Q: What does r²SCAN+rVV10 give for monoclinic Ag (space group C2/m)?
A: The volume of the unit cell is 1986 Å³, the number of atoms in the cell is 108 and the volume per atom is 18.39 Å³.

Q: What does mBEEF give for monoclinic Mg2Pt (space group C2/c)?
A: The unit-cell volume (Z = 4) is 197.6 Å³.